Computed values

According to DFT-r2SCAN, orthorhombic KRbAg₂O₄ (potassium rubidium silver oxide) in #38 has a unit cell volume of 320.2 Å³ and a number of formula units Z of 2.